Calculated properties

LiRhAl2 [Fm-3m] | r2SCAN | magnetic moment 0.00 μB/atom